Simulation summary

DFT-r2SCAN gives MoMnP (Pnma) a V<sub>zz</sub>(Mo) of -5.24 ×10²¹ V/m², an asymmetry parameter η of the Mo EFG tensor of 0.31, a Mo quadrupolar coupling magnitude of 2.79 MHz, a maximum molybdenum nuclear quadrupole resonance (NQR) frequency of 0.820 MHz, a V<sub>zz</sub>(Mn) of -2.30 ×10²¹ V/m² and an asymmetry parameter η of the Mn EFG tensor of 0.50.

DFT-r2SCAN predicts that UO<sub>2</sub>(H<sub>3</sub>PO<sub>2</sub>)(H<sub>2</sub>PO<sub>2</sub>)<sub>2</sub> (P2<sub>1</sub>2<sub>1</sub>2<sub>1</sub>, no. 19) has a V<sub>zz</sub>(U) of 100 ×10²¹ V/m² and an asymmetry parameter η of the U EFG tensor of 0.21.

DFT-r2SCAN predicts that Ca<sub>3</sub>LaZn<sub>4</sub> (P4/mmm, no. 123) has a V<sub>zz</sub>(La) of 3.14 ×10²¹ V/m², an asymmetry parameter η of the La EFG tensor of 0.00, a La quadrupolar coupling magnitude of 15.7 MHz, a maximum lanthanum nuclear quadrupole resonance (NQR) frequency of 3.36 MHz, a V<sub>zz</sub>(Zn) of -0.23 ×10²¹ V/m² and an asymmetry parameter η of the Zn EFG tensor of 0.68.

DFT-r2SCAN gives LaCu6Zn6 (Immm) a V<sub>zz</sub>(La) of 9.12 ×10²¹ V/m², an asymmetry parameter η of the La EFG tensor of 0.05, a La quadrupolar coupling magnitude of 45.4 MHz and a maximum lanthanum nuclear quadrupole resonance (NQR) frequency of 9.73 MHz.

DFT-r2SCAN gives Zr5Ge3 (P63/mcm) a V<sub>zz</sub>(Ge) of 7.06 ×10²¹ V/m², an asymmetry parameter η of the Ge EFG tensor of 0.69, a Ge quadrupolar coupling magnitude of 33.5 MHz and a maximum germanium nuclear quadrupole resonance (NQR) frequency of 5.35 MHz.

r2SCAN+U gives Ba<sub>2</sub>CaCu<sub>2</sub>MoO<sub>8</sub> (P4/mmm, no. 123) a V<sub>zz</sub>(Mo) of -16.3 ×10²¹ V/m², an asymmetry parameter η of the Mo EFG tensor of 0.00, a Mo quadrupolar coupling magnitude of 8.68 MHz and a maximum molybdenum nuclear quadrupole resonance (NQR) frequency of 2.61 MHz.

r2SCAN+rVV10 predicts that Eu<sub>3</sub>HgO (Pm-3m, no. 221) has a V<sub>zz</sub>(Eu) of -21.4 ×10²¹ V/m², an asymmetry parameter η of the Eu EFG tensor of 0.00, a Eu quadrupolar coupling magnitude of 468 MHz, a maximum europium nuclear quadrupole resonance (NQR) frequency of 140 MHz, a V<sub>zz</sub>(Hg) of 0.00 ×10²¹ V/m² and a V<sub>zz</sub>(O) of 0.00 ×10²¹ V/m².

DFT-r2SCAN predicts that LaAlGe2O7 (P21/c) has a V<sub>zz</sub>(La) of 2.96 ×10²¹ V/m², an asymmetry parameter η of the La EFG tensor of 0.29, a La quadrupolar coupling magnitude of 14.8 MHz, a maximum lanthanum nuclear quadrupole resonance (NQR) frequency of 3.14 MHz, a V<sub>zz</sub>(Al) of -1.52 ×10²¹ V/m² and an asymmetry parameter η of the Al EFG tensor of 0.44.

DFT-r2SCAN predicts that SrLaMg<sub>2</sub>Rh (P4/mmm, no. 123) has a V<sub>zz</sub>(Rh) of 19.7 ×10²¹ V/m² and an asymmetry parameter η of the Rh EFG tensor of 0.00.

r2SCAN+rVV10 gives SrCuMnTe<sub>3</sub> (Cmcm, no. 63) a V<sub>zz</sub>(Sr) of 1.14 ×10²¹ V/m², an asymmetry parameter η of the Sr EFG tensor of 0.70, a Sr quadrupolar coupling magnitude of 8.42 MHz, a maximum strontium nuclear quadrupole resonance (NQR) frequency of 1.35 MHz, a V<sub>zz</sub>(Cu) of 0.33 ×10²¹ V/m² and an asymmetry parameter η of the Cu EFG tensor of 0.86.

DFT-r2SCAN predicts that Ca<sub>2</sub>MnN<sub>3</sub> (C2/c, no. 15) has a V<sub>zz</sub>(Mn) of 1.81 ×10²¹ V/m², an asymmetry parameter η of the Mn EFG tensor of 0.89, a Mn quadrupolar coupling magnitude of 14.5 MHz and a maximum manganese nuclear quadrupole resonance (NQR) frequency of 3.89 MHz.

DFT-r2SCAN gives RbCoH<sub>3</sub> (P6<sub>3</sub>/mmc, no. 194) a V<sub>zz</sub>(Rb) of 5.34 ×10²¹ V/m², an asymmetry parameter η of the Rb EFG tensor of 0.01, a Rb quadrupolar coupling magnitude of 17.2 MHz, a maximum rubidium nuclear quadrupole resonance (NQR) frequency of 8.62 MHz and an asymmetry parameter η of the Co EFG tensor of 0.03.